Simulation summary

| Formula | Space group | Method | Twist rate of the spin spiral [° per nm] | Modulation period of the spiral spin structure [Å] | Canting angle from collinear alignment of the spin spiral's closest spins that rotate relative to each other [°] |
|---|---|---|---|---|---|
| FeRu5Al4 | #123 | r²SCAN | 338 | 11 | 71 |